Simulation summary

formula	symmetry	system	functional	remark	result	expt.
tetragonal Li2 Se4 Si1 Zn1	I-4	-	DFT (r2SCAN)	-	me* (DOS) 1.0 m₀; CB effective density of states at 300 K 2.7e+19 cm⁻³; energy difference between the first and second conduction bands 0.05 eV; effective mass of a hole (m*h) 1.2 m₀; mh* (DOS) 2.4 m₀; NV (300 K) 9.2e+19 cm⁻³	-
triclinic Ag2 S1 Te2	P-1	substitutional Bi on the Te site (next to 3 Ag and 1 Te), 1 of 12 replaced	MACE-MPA-0 (machine-learned potential)	doubtful: it relaxed to a cell whose proportions differ from the given one's by over 8%	substitutional energy 0.2 eV	-
orthorhombic In1 Li1 S1 Se1	Pna21	-	HISS	-	band gap calculated with HISS 3.37 eV; calculated difference between the lowest direct and fundamental band gaps (E_dir − Eg) in HISS 0.00 eV	-
α-Ti	P63/mmc	-	DFT (r2SCAN)	-	G-modulus 53.6 GPa; tensile modulus 139 GPa; negative ratio of transverse to axial strain 0.30; mass per unit volume 4.59 g/cm^3; bulk modulus 118 GPa; Ranganathan–Ostoja-Starzewski anisotropy index 0.03	shear modulus 43 GPa (α hcp), Young's modulus 110 GPa (approximate), Poisson's ratio 0.34 (>99% pure), density 4.506 g/cm³ (α), bulk modulus 108.4 GPa (α)